Within PET-OMAD-S (machine-learned potential), CaSeO4 (space group I41/a) is found to have a compression modulus of 83 GPa.
La4YGa5 (space group P4/mmm) was studied in r²SCAN, where its mean Bader charge on lanthanum atoms equals 1.19 e, its mean Bader charge on yttrium atoms equals 1.48 e and its mean Bader charge on gallium atoms equals -1.25 e.
triclinic Cl3F2SbTl2 (space group P-1) was studied in r2SCAN+rVV10, where its shortest Sb–F distance equals 1.96 Å, its shortest Sb–Cl distance equals 2.65 Å and its shortest Tl–F distance equals 2.95 Å.
trigonal Cs2F6Hf (space group P-3m1) was studied in HSE06, corrected for spin-orbit coupling, where its theoretical bandgap energy equals 9.35 eV.
Within r²SCAN, a rhombohedral AgO3Ru(01-12) slab (space group R-3) (top layer O, then Ru) is found to have a Ru magnetic moment (topmost sites, within atomic spheres) of 0.14 Bohr magnetons.
Within HSE, a Ta-on-Hf substitution (Ta_Hf) in ferroelectric orthorhombic HfO2 (remark: some electrons of Ta_Hf(-3) may be the host's own) is found to have a trap level Et − Ev (−/3−) of 5.33 eV and a trap depth Ec − Et (−/3−) of 0.75 eV.
Li on Sr's site in Sr3Sc2O6 (space group I4/mmm) (site 4e at 0 0 0.18, in the growth that favours it most) was studied in r2SCAN with HSE06 band edges (remark: further charges may be stable), where its formation energy at the VBM for charge state +1 equals 2.01 eV, its formation energy at the VBM for charge state 0 equals 1.96 eV and its formation energy at the VBM for charge state -1 equals 2.58 eV.
orthorhombic CsMnSe3Y (space group Cmcm) was studied in r2SCAN+rVV10, where its VB1–VB2 splitting in the spin channel of the VBM equals 0.00 eV.
Within r²SCAN, monoclinic CaCoN2Sr (space group C2/m) is found to have a magnetic moment of 0.00 μB per atom.
Within r2SCAN with HSE06 band edges, an Al-on-Mg substitution (Al_Mg) in tetragonal Ba2MgO7Si2 is found to have an emission bandwidth at 300 K for hole capture by a center of charge 0 of 0.76 eV.
Within PBEsol+DMFT at 600 K, monoclinic CaMnN2 (space group P2_1/c) (double counting: following, bands: pbesol, kelvin: 600) is found to have a minimum of the magnetic-ion character at the VBM and at the CBM (DMFT, 0 if gapless or if the gap is set by a wide band) of 0.00 %.
A Ge-on-Cd antisite (Ge_Cd) in tetragonal As4Cd2GeSi (space group I-4) (Wyckoff position 2a (0, 0, 0)) was studied in r2SCAN+rVV10 with HSE06 band edges, where its luminescence band width at 300 K for capture of an electron by the defect with charge +2 equals 0.22 eV.